Calculated properties

Compound & Space group & Theory & Remark & Result \\
\hline
BiMgO(BO3) & Pnma & HSE06 & - & conventional cell volume 318.9 Å³; number of atoms in the cell 28 \\
monoclinic Zn$_2$HgO$_3$ & C2/m & PBEsol & - & volume of the conventional unit cell (12 atoms) 143.3 Å³ \\
La2Cu4Zn2GaSn & C222 & PBEsol & - & unit cell volume 369.6 Å³; number of formula units Z 2 \\
orthorhombic Rb$_3$Na$_2$SiP$_3$ & Cmce & LAK & - & volume of the conventional unit cell 1962 Å³; number of atoms in the cell 72 \\
rhombohedral ordered In$_{0.75}$Al$_{0.25}$Sb & R3m & r2SCAN & - & volume of the conventional unit cell (hexagonal axes) 808.9 Å³; number of atoms in the cell 24; volume per atom 33.70 Å³ \\
Cd3ZnS4 & P-43m & PBEsol+U & - & volume of the unit cell 186.9 Å³; number of formula units Z 1 \\
rhombohedral InAlO$_3$ & R3 & RPBE+D3 & - & volume of the unit cell (hexagonal axes, Z = 6) 334.4 Å³; volume per atom 11.15 Å³ \\
tetragonal Tb$_2$O$_2$Se & I4/mmm & r2SCAN & - & unit-cell volume (Z = 2) 177.6 Å³ \\
monoclinic BiSBr & P2$_1$/m & HSE06+D3 & - & conventional cell volume 186.7 Å³; number of atoms in the cell 6; volume per atom 31.12 Å³ \\
monoclinic NbNi$_3$Al$_4$ & Pm & PBEsol & - & volume of the unit cell (8 atoms) 106.3 Å³ \\
tetragonal MnPt$_4$ & I4/m & PBEsol & not the ground state & cell volume V (Z = 2) 147.1 Å³; volume per atom 14.71 Å³ \\
cubic Hg$_3$S$_2$F$_2$ & I2$_1$3 & PBE & - & volume of the conventional unit cell (28 atoms) 592.8 Å³ \\
tetragonal Ba$_4$Hf$_3$O$_{10}$ & I4/mmm & r2SCAN & - & unit cell volume 526.0 Å³; number of atoms in the cell 34 \\
trigonal NbW$_3$S$_3$Se$_5$ & P3m1 & r2SCAN+D3(BJ) & - & volume of the unit cell 238.0 Å³; number of formula units Z 1; volume per atom 19.83 Å³ \\
trigonal YSc$_5$Ga$_6$O$_{18}$ & P3 & r2SCAN & - & unit cell volume 335.3 Å³; number of formula units Z 1; volume per atom 11.18 Å³ \\
cubic Al$_4$Sb$_3$As & P-43m & PBE & - & volume of the unit cell 227.9 Å³; number of formula units Z 1 \\
cubic CsPbBr3 & Pm-3m & r2SCAN+rVV10 & - & cell volume V (Z = 1) 203.6 Å³; volume per atom 40.71 Å³ \\
cubic TaMo$_3$ & Fm-3m & r2SCAN & - & volume of the unit cell 257.9 Å³; number of formula units Z 4 \\
A15 V3Ge & Pm-3n & vdW-DF2 & - & volume of the unit cell 114.1 Å³; number of atoms in the cell 8; volume per atom 14.26 Å³ \\
monoclinic In$_3$Ga$_3$N$_4$Sb$_2$ & Cm & MACE-MPA-0 (machine-learned potential) & - & unit-cell volume 448.2 Å³; number of formula units Z 2 \\
monoclinic TaHf$_2$Mo$_3$Al$_2$ & C2 & PBEsol & - & unit-cell volume 268.1 Å³; number of formula units Z 2 \\
PtTeSe & P3m1 & LDA & doubtful: it relaxed to a cell whose proportions differ from the given one's by over 8% & volume of the conventional unit cell 64.07 Å³; number of formula units Z 1 \\
orthorhombic CaZnGa$_2$O$_5$ & Cmcm & r2SCAN & - & volume of the conventional unit cell 372.6 Å³; number of formula units Z 4 \\
monoclinic Cd$_3$HgZn$_2$Se$_6$ & Cm & Stillinger-Weber (force field) & - & unit cell volume 623.2 Å³; number of atoms in the cell 24 \\